Computed values

V3Pt5 in P4/mmm, tetragonal was studied in HSE06 hybrid DFT, where its unit cell volume equals 113.1 Å³, its number of atoms in the cell equals 8 and its volume per atom equals 14.14 Å³.
SrZn2O3 in Pmn21, orthorhombic was studied in r2SCANh, where its unit cell volume (Z = 2) equals 164.5 Å³.